formula	symmetry	method	remark	net magnetic moment [μB per formula unit]
LiCuO2	C2/m	r²SCAN+U+rVV10	-	0.00
Na2La2Ti3O10	I4/mmm	DFT-PBE	-	0.00
CsZr22Si16Te4	Cmmm	DFT-r2SCAN	-	0.00
CaWO4	I41/a	r²SCAN+U	-	0.00
PtFe4Ni3	C2	DFT-HSE06	another spin order may be lower	15.21
Bi2CdS4	Fd-3m	r²SCAN+D4	-	0.00
Ti2NiH4	I4/mmm	DFT-PBE	-	0.00
La2PbTe	P4/mmm	r²SCAN+rVV10	-	0.00